At the r²SCAN level, Ga1 N3 Y4 [No. 194] shows a mean atoms-in-molecules (AIM) basin volume for Y of 14.2 Å³, a mean atoms-in-molecules (AIM) basin volume for Ga of 31.5 Å³ and a mean atoms-in-molecules (AIM) basin volume for N of 16.4 Å³.
According to r²SCAN, YRhPtIn [F-43m] has a mean atoms-in-molecules (AIM) basin volume for Y of 13.3 Å³, a mean atoms-in-molecules (AIM) basin volume for Rh of 20.6 Å³, a mean atoms-in-molecules (AIM) basin volume for Pt of 23.6 Å³ and a mean atoms-in-molecules (AIM) basin volume for In of 17.0 Å³.
At the r²SCAN level, Ga4 Mn1 Y1 [No. 63] shows a mean atoms-in-molecules (AIM) basin volume for Y of 15.9 Å³, a mean atoms-in-molecules (AIM) basin volume for Mn of 14.3 Å³ and a mean atoms-in-molecules (AIM) basin volume for Ga of 19.3 Å³.